Calculated properties

Within DFT (r2SCAN), Re deposited on BeTe(110) is found to have an interface energy of 1.92 J/m².
Within DFT (r2SCAN), NiSi deposited on Si(111), with Ag segregation is found to have an interface energy of 1.30 J/m².
Cr3Si deposited on Ge(111) was studied in DFT (r2SCAN), where its interface energy equals 1.87 J/m².
Ti3AlC2 deposited on GaN(000-1) was studied in DFT (r2SCAN), where its interface energy equals -1.75 J/m².
IrSn2 deposited on 6H-SiC(0001) was studied in DFT (r2SCAN), where its interface energy equals 1.60 J/m².
Within DFT (r2SCAN), NbAu2 deposited on CdS(0001) is found to have an interface energy of 0.79 J/m².
ScNiGa2 deposited on SiGe(110) was studied in DFT (r2SCAN), where its interface energy equals 0.74 J/m².
CuTe on 3C-SiC(001) was studied in DFT (r2SCAN), where its interface energy equals 1.37 J/m².